r2SCAN+rVV10 predicts that tetragonal BeLi$_2$SiTe$_4$ in I$\bar{4}$ has a single-axis rms displacement u$_{rms}$ (Li, 0 K) of 0.096 angstrom, a single-axis rms displacement u$_{rms}$ (Be, 0 K) of 0.073 angstrom, a single-axis rms displacement u$_{rms}$ (Si, 0 K) of 0.051 angstrom and a single-axis rms displacement u$_{rms}$ (Te, 0 K) of 0.043 angstrom. r2SCAN predicts that 2H-copper scandium oxide in P6$_3$/mmc has a single-axis rms displacement u$_{rms}$ (Cu, 0 K) of 0.052 angstrom, a single-axis rms displacement u$_{rms}$ (Sc, 0 K) of 0.043 angstrom and a single-axis rms displacement u$_{rms}$ (O, 0 K) of 0.053 angstrom.